Within r²SCAN, YAu₂Si₂ [No. 139] is found to have a worst-axis ρ_0λ of 18.3 ×10⁻¹⁶ Ω m².
Within r²SCAN, RuIrGaAl [No. 47] is found to have a worst-axis ρ_0λ of 11.7 ×10⁻¹⁶ Ω m².
Sc₄PtAg₂In [No. 166] was studied in r²SCAN, where its worst-axis ρ_0λ equals 17.5 ×10⁻¹⁶ Ω m².
Within r²SCAN, Mg2Ni2PtZn5 [P4/mbm] is found to have a worst-axis ρ_0λ of 18.1 ×10⁻¹⁶ Ω m².